DFT results

1. TaVPd₄ [Pmmm]: DFT (r2SCAN) mean Bader basin volume (Ta) 13.4 Å³, mean Bader basin volume (V) 10.7 Å³, mean Bader basin volume (Pd) 16.5 Å³
2. La2YAu [P4mm]: DFT (r2SCAN) states at the Fermi level 0.86 per eV per atom
3. Ba3Zn8Ga3 [C2/m]: DFT (r2SCAN) energy of formation -0.27 eV per atom
4. Sc₂In₂AlN₅ [R3m]: DFT (r2SCAN) (remark: without LO-TO splitting) top optical phonon 679 cm⁻¹
5. MgC [Fm3̄m]: DFT (r2SCAN) largest atomic moment 1.13 μB, magnetisation 0.00 T, size of the spin polarisation at Fermi level 0.00 %, lead of parallel spins over the best other order -21.5 meV per magnetic atom
6. C15b HfNi₅: r2SCAN+rVV10 shear modulus 104 GPa, Young's modulus 269 GPa
7. Ta₂W₅Mo [Pbam]: DFT (r2SCAN) absorption of a small sphere in water (400 to 700 nm) 12 μm²/μm³, absorption of a small sphere in water (700 to 1350 nm) 4.3 μm²/μm³
8. MgHF3 [P21/m]: r2SCAN+rVV10 shifted to the HSE06 gap refractive index at long wavelengths 1.35, electronic permittivity 1.83, refractive index at 589 nm 1.36, birefringence at long wavelengths 0.064, birefringence at 589 nm 0.064, Abbe number 130
9. YPt₂Ge₂ [P4/nmm]: r2SCAN+SOC density of states within about 0.2 eV of the Fermi level 0.490 states/eV per atom
10. Ca4Zn3FeSi8O24 [P1]: r2SCAN+U calculated band gap 2.97 eV
11. HgSe4 [P3121]: r2SCAN+rVV10 energy of formation -0.08 eV per atom
12. MgY2F8 [C2/m]: B3LYP calculated smallest direct gap 9.705 eV
13. Y₆GaAs₂Se₃ [C2/m]: DFT (r2SCAN) wavelength (dip in reflectance) 560 nm, reflectance (dip in reflectance) 26 %
14. Sc4MgAgIn2 [R-3m]: DFT (r2SCAN) hydrostatic bulk modulus 72.4 GPa
15. Sr₂Pd₆In [C2/m]: DFT (r2SCAN) plasma frequency 3.29 eV, rms Fermi velocity 5.04 ×10⁵ m/s, resistivity times mean free path 24.8 ×10⁻¹⁶ Ω m², lowest plasma frequency 3.02 eV, highest plasma frequency 3.73 eV, resistivity times mean free path along best axis 20.0 ×10⁻¹⁶ Ω m²
16. CrSCl [Pmmn], biaxially strained by -0.5% in the (001) plane: rev-vdW-DF2 mean electron mass 0.39 electron masses